Computed values

Within r2SCAN, against HSE06's band edges, Cu on Sn's site in Al4SnO7 (space group Pmn21) is found to have a defect's acceptor level, above the valence-band top of 1.77 eV and a defect's deepest level, from the nearer band edge of 1.77 eV.
Within r2SCAN, against HSE06's band edges, a Cu atom occupying a Sn lattice site in Ge1 O5 Sn3 (space group P21, #4) is found to have a defect's acceptor level, above the valence-band top of 0.91 eV and a defect's deepest level, from the nearer band edge of 0.91 eV.
Within r2SCAN, against HSE06's band edges, a Cs atom occupying a Sr lattice site in Hf1 O4 Sr2 (space group P42/ncm, #138) is found to have a defect's acceptor level, above the valence-band top of 1.44 eV, a defect's deepest level, from the nearer band edge of 1.44 eV, a peak of the defect's emission of 2.60 eV and a defect's classical barrier to capture of 1.22 eV.
An Ag atom occupying a Cd lattice site in Cd1 S1 Se4 Zn4 (space group Imm2, #44) was studied in r2SCAN, against HSE06's band edges, where its defect's acceptor level, above the valence-band top equals 0.62 eV and its defect's deepest level, from the nearer band edge equals 0.62 eV.
Within r2SCAN+rVV10, against HSE06's band edges, a Sb atom occupying a Te lattice site in Cd4 Se1 Te3 (space group Pmm2, #25) is found to have a defect's acceptor level, above the valence-band top of 0.63 eV and a defect's deepest level, from the nearer band edge of 0.63 eV.